Calculated properties

Q: What does HSEsol give for CaBePH in P3m1?
A: The cell volume V is 52.74 Å³ and the number of formula units Z is 1.

Q: What does DFT-PBEsol give for tetragonal AgPt in P4/mmm?
A: The cell volume V is 31.43 Å³ and the number of atoms in the cell is 2.

Q: What does DFT-PBEsol give for ε-Ti2N in P42/mnm?
A: The cell volume V (Z = 2) is 72.20 Å³.

Q: What does SevenNet-l3i5 (machine-learned potential) give for orthorhombic Bi₄O₄TeSe in Cmmm?
A: The cell volume V (Z = 2) is 399.6 Å³.

Task: estimate the PBEsol+D3 result for tetragonal CdPbP₂ in I-42d.
Answer: cell volume V (16 atoms) 410.6 Å³

Task: estimate the DFT-r2SCAN result for cubic Lu₃CdN in Pm-3m.
Answer: cell volume V 101.8 Å³ and number of formula units Z 1

Q: What does DFT-r2SCAN give for Hf2NiPt in Pmn21?
A: The cell volume V (8 atoms) is 139.4 Å³.

Q: What does DFT-PBE give for cubic iron (Fe) in I-43m (remark: doubtful)?
A: The cell volume V (58 atoms) is 697.8 Å³.

Q: What does DFT-HSE06 give for Mg4SnGeO8 in Cm?
A: The cell volume V is 280.4 Å³ and the number of formula units Z is 2.

Task: estimate the DFT-PBEsol result for Sr2SnTiO6 in I4/m.
Answer: cell volume V (Z = 2) 250.5 Å³ and volume per atom 12.52 Å³

Task: estimate the DFT-PBE result for La2GeI2 in P-3m1.
Answer: cell volume V (5 atoms) 206.8 Å³

Q: What does r²SCAN+rVV10 give for rhombohedral Na₄H₃ in R-3m?
A: The cell volume V (hexagonal axes) is 349.4 Å³ and the number of formula units Z is 3.

Task: estimate the r²SCAN+rVV10 result for Ti2ZnBr4 in C2/m.
Answer: cell volume V (Z = 2) 379.6 Å³ and volume per atom 27.12 Å³

Task: estimate the DFT-r2SCAN result for tetragonal ZrTiIr₄Cu₂ in P4/mmm.
Answer: cell volume V 230.7 Å³ and number of formula units Z 2

Q: What does DFT-PBE give for cubic potassium hexafluoromolybdate(III) (K₃MoF₆) in Fm-3m?
A: The cell volume V is 762.8 Å³ and the number of atoms in the cell is 40.

Task: estimate the DFT-r2SCAN result for cubic V₃Co in Fm-3m.
Answer: cell volume V 198.4 Å³, number of atoms in the cell 16 and volume per atom 12.40 Å³